DFT results

Task: estimate the HSE06, as a correction to r2SCAN+rVV10 result for monoclinic CaGeI4 (100) [#12].
Answer: surface ionisation energy by HSE06 6.39 eV and surface electron affinity by HSE06 at the most stable face 3.42 eV